DFT results

Task: estimate the r2SCAN result for a dilute Al dopant in Hf2Ga (I4/mcm) (remark: it replaces Ga; with a chemical potential of -1.4 eV for the replaced atom).
Answer: solution energy referenced to the solute's elemental chemical potential -0.93 eV

Q: What does r2SCAN+rVV10 give for a dilute Mo dopant in rhombohedral elemental antimony (remark: it replaces Sb)?
A: The solution energy referenced to the solute's elemental chemical potential is 2.10 eV, the enthalpy of dissolution per solute atom at saturation is 2.18 eV, the volume change of the host lattice is -18.1 Å³ per solute atom and the impurity magnetic moment is 2.3 μ_B.